First-principles data

At the HSE06+D3 level, CdAl₂Se₂S₂ (R3̄m, #166) shows a magnetization M of 0.00 Bohr magnetons per atom.